DFT results

Task: estimate the HSE06 result for monoclinic copper germanium sulfide.
Answer: net magnetic moment 0.00 μB/atom